Compound	Space group	Method	Result
La2Au4Ga3Si	P-4m2	HSEsol	density of states within about 0.4 eV of the Fermi level 0.405 states/eV per atom
C16H6O8Zn2	C2/c, No. 15	HSE06	computed least direct gap 4.00 eV; computed band gap with spin-orbit coupling 3.97 eV